DFT results

Crystal	Space group	Theory	Result	experiment
RbCoScS$_3$	#11	r2SCAN shifted to the HSE06 gap	refractive index n (λ → ∞) 2.20; electronic dielectric constant 4.82; refractive index at 589 nm 2.35; Δn(λ → ∞) 0.263; double refraction for 589 nm light 0.396; optical absorption edge at 1 μm⁻¹ (direct transitions only) 2.74 eV	-
Ba3(BO3)2	C2/m	r2SCAN shifted to the HSE06 gap	refractive index n (λ → ∞) 1.76; electronic dielectric constant 3.09; refractive index at 589 nm 1.78; Δn(λ → ∞) 0.062; double refraction for 589 nm light 0.066; Abbe number 52	Ba3(BO3)2 (phase not stated): refractive index 1.756 (at 589 nm, least principal value)
NaLiGeBr4	Imma	r2SCAN+rVV10 shifted to the HSE06 gap	refractive index n (λ → ∞) 2.02; electronic dielectric constant 4.09; refractive index at 589 nm 2.11; Δn(λ → ∞) 0.038; double refraction for 589 nm light 0.047; Abbe number 16	-
CaAg$_5$SbO$_6$	#163	r2SCAN shifted to the HSE06 gap	refractive index n (λ → ∞) 2.35; electronic dielectric constant 5.54; refractive index at 589 nm 2.58; Δn(λ → ∞) 0.023; double refraction for 589 nm light 0.063; optical absorption edge at 1 μm⁻¹ (direct transitions only) 2.29 eV	-
RbCuMnS$_2$	#119	r2SCAN shifted to the HSE06 gap	refractive index n (λ → ∞) 2.28; electronic dielectric constant 5.21; refractive index at 589 nm 2.43; Δn(λ → ∞) 0.200; double refraction for 589 nm light 0.264; Abbe number 10	-
Ca$_2$SI$_2$	#166	r2SCAN+rVV10 shifted to the HSE06 gap	refractive index n (λ → ∞) 2.03; electronic dielectric constant 4.13; refractive index at 589 nm 2.10; Δn(λ → ∞) 0.002; double refraction for 589 nm light 0.002; Abbe number 22	-
K$_2$TeO$_2$F$_4$	#87	r2SCAN shifted to the HSE06 gap	refractive index n (λ → ∞) 1.50; electronic dielectric constant 2.25; refractive index at 589 nm 1.51; Δn(λ → ∞) 0.089; double refraction for 589 nm light 0.095; Abbe number 61	-
K2Y2ZrS6	C2/m	r2SCAN+rVV10 shifted to the HSE06 gap	refractive index n (λ → ∞) 2.24; electronic dielectric constant 5.00; refractive index at 589 nm 2.38; Δn(λ → ∞) 0.169; double refraction for 589 nm light 0.227; Abbe number 11	-
SrLaMnFeO$_6$	#51	r2SCAN+U shifted to the HSE06 gap	refractive index n (λ → ∞) 2.46; electronic dielectric constant 6.05; refractive index at 589 nm 2.71; Δn(λ → ∞) 0.094; double refraction for 589 nm light 0.146; optical absorption edge at 1 μm⁻¹ (direct transitions only) 2.45 eV	-
VAs$_2$O$_7$	#4	r2SCAN+U shifted to the HSE06 gap	refractive index n (λ → ∞) 1.88; electronic dielectric constant 3.54; refractive index at 589 nm 1.94; Δn(λ → ∞) 0.083; double refraction for 589 nm light 0.094; Abbe number 20	-
Ca$_3$Ti$_2$O$_7$	#139	r2SCAN shifted to the HSE06 gap	refractive index n (λ → ∞) 2.12; electronic dielectric constant 4.48; refractive index at 589 nm 2.18; Δn(λ → ∞) 0.038; double refraction for 589 nm light 0.042; Abbe number 23	Ca3Ti2O7 (Cmc21): refractive index 2.22 (at 589 nm, greatest principal value)
KPbAlCl$_6$	#149	r2SCAN shifted to the HSE06 gap + spin-orbit coupling	refractive index n (λ → ∞) 1.79; electronic dielectric constant 3.20; refractive index at 589 nm 1.83; Δn(λ → ∞) 0.081; double refraction for 589 nm light 0.092; Abbe number 25	-
Rb6Si10O23	Amm2	r2SCAN shifted to the HSE06 gap	refractive index n (λ → ∞) 1.54; electronic dielectric constant 2.36; refractive index at 589 nm 1.55; Δn(λ → ∞) 0.011; double refraction for 589 nm light 0.011; Abbe number 76	-
LiAuBr$_2$	#166	r2SCAN+rVV10 shifted to the HSE06 gap	refractive index n (λ → ∞) 2.01; electronic dielectric constant 4.05; refractive index at 589 nm 2.07; Δn(λ → ∞) 0.316; double refraction for 589 nm light 0.341; Abbe number 23	-
Cs$_4$As$_3$	#63	r2SCAN+rVV10 shifted to the HSE06 gap	refractive index n (λ → ∞) 2.86; electronic dielectric constant 8.17; refractive index at 589 nm 2.41; Δn(λ → ∞) 0.867; double refraction for 589 nm light 0.578; optical absorption edge at 1 μm⁻¹ (direct transitions only) 0.79 eV	-
MgZn2S3	Cmc21	r2SCAN shifted to the HSE06 gap	refractive index n (λ → ∞) 2.17; electronic dielectric constant 4.71; refractive index at 589 nm 2.24; Δn(λ → ∞) 0.016; double refraction for 589 nm light 0.019; Abbe number 22	-